First-principles data

ZrNi4Zn [F-43m]; r2SCAN; energy below which phonons contribute half of the electrical resistivity at 77 K: 13 meV
Ca2Sc2Bi2S [I4/mmm]; r2SCAN+rVV10; volume magnetization μ0M: 0.067 T; spin polarization P at the Fermi energy: 36 %